First-principles data

DFT-r2SCAN gives Ag₂HfF₆ in #189 a single-crystal elastic constant C11 of 123 GPa, a single-crystal elastic constant C12 of 90.5 GPa, a single-crystal elastic constant C13 of 57.4 GPa, a single-crystal elastic constant C33 of 148 GPa and a single-crystal elastic constant C44 of 14.0 GPa.